DFT-PBEsol gives WTaN2 in P3m1 a mean density of states in a window of roughly ±0.4 eV centred on EF of 0.596 states/eV per atom.

PBEsol+SOC gives InLaO in P4/nmm a mean density of states in a window of roughly ±0.4 eV centred on EF of 0.425 states/eV per atom.

DFT-HSE06 predicts that Sn2Nb2Te3S3Se2 in Cm has a mean density of states in a window of roughly ±0.4 eV centred on EF of 0.298 states/eV per atom.

DFT-HSE06 predicts that CdNi2 in Pnma (remark: doubtful: the cell isn't fully relaxed) has a mean density of states in a window of roughly ±0.4 eV centred on EF of 0.321 states/eV per atom, a spin polarisation of the electronic states near the Fermi level of -27.37 % and a largest single-site spin moment (m_max) of 0.931 Bohr magnetons.

DFT-HSE06 predicts that GeSiC in Cm has a mean density of states in a window of roughly ±0.4 eV centred on EF of 0.062 states/eV per atom.

DFT-HSE06 predicts that Ni3Ru3W2MoNb3 in P-1 has a mean density of states in a window of roughly ±0.4 eV centred on EF of 0.565 states/eV per atom and an alloy formation enthalpy from the Pmmm parent compounds NbMoRuNi and NbWRuNi of -2.050 meV/atom.

TM predicts that HgZnCu2La in F222 has a mean density of states in a window of roughly ±0.4 eV centred on EF of 0.595 states/eV per atom.

vdW-DF-cx predicts that PtPb2SeS2 in C2/c has a mean density of states in a window of roughly ±0.4 eV centred on EF of 0.346 states/eV per atom.